Calculated properties

Crystal	Space group	Case	Method	Remark	Result
ordered Hg₀.₄Cd₀.₆S₀.₈Se₀.₂	R3m	-	PET-OMat-S (machine-learned potential)	-	elastic constant C44 14.67 GPa; Poisson's ratio (Hill average) 0.350; longitudinal speed of sound in a polycrystal 3.531 km/s; transverse speed of sound in a polycrystal 1.697 km/s; elastic Debye temperature 188.9 K
Na2TiSi4O11·2H2O	P4212	-	r²SCAN	-	energy above hull 11 meV/atom; cohesive energy 5.46 eV/atom; density 2.41 g/cm³
Rb4VTe4	P42/nmc	-	HSE	-	calculated band gap 1.55 eV
Y₃RhPd₂InSn₂	Amm2	-	r²SCAN	-	electrons per atom (filled shells, Sn 5p) 2.9; band centre from the Fermi level (filled shells, Sn 5p) -2.77 eV
Ba2AgGa	R3m	-	SevenNet-l3i5 (machine-learned potential)	without LO-TO splitting	highest zone-center phonon frequency 78 cm-1
Pt₃Te₂	R32	+1.5% biaxial strain parallel to (11-20)	TPSS	-	density of states within about 0.2 eV of the Fermi level 0.318 states/eV per atom
Pd₆SnBi	P4/mmm	-	r²SCAN	-	states at Fermi level with spin-orbit coupling 0.43 per eV per atom
amorphous Si78H12O10 at 2.380 g/cm³	-	-	r2SCAN+rVV10	a learned potential made the glass	Cahill-Pohl minimum thermal conductivity at 300 K 1.1 W/(m K); Cahill-Pohl minimum thermal conductivity at high temperature 1.3 W/(m K); longitudinal speed of sound 7.38 km/s; transverse speed of sound 4.13 km/s
GdBiO₃	R-3	-	r²SCAN	-	formation energy -2.45 eV/atom
Bi₂MgSe₄	R-3m	point defect N_Se, 6c site at fractional coordinates (0, 0, 0.13), growth optimized for forming this defect	r2SCAN+rVV10 with HSE06 band edges	-	formation energy with Fermi level at valence band top (charge 0) 3.19 eV; formation energy with Fermi level at valence band top (charge -1) 3.19 eV
palladium diphosphide	C2/c	point defect As_P, optimal growth conditions for forming the defect	r2SCAN with HSE06 band edges	-	formation energy with Fermi level at valence band top (charge 0) 0.16 eV
Ti₃NbAu₂C₂	P3m1	-	r²SCAN	-	states at Fermi level with spin-orbit coupling 0.63 per eV per atom
CsLiPuCl6	P-31c	-	r2SCAN+rVV10	-	effective density of valence states at 300 K 3e+20 per cm³; distance to the next valence band of its spin 0.00 eV; distance to the valence top of the other spin 0.80 eV
RuAl(110)/corundum-type Al₂O₃(0001) stack	-	-	r2SCAN+rVV10	-	spacing 2.02 Å
Mg₄Rh₃Zn	I4/mmm	-	r²SCAN	-	colour CIELAB (L*) 83; colour CIELAB (a*) 1; colour CIELAB (b*) 11; colour CIELAB (C*) 11
Mg₂(BO₃)F	R-3c	-	HSE	-	calculated band gap 6.20 eV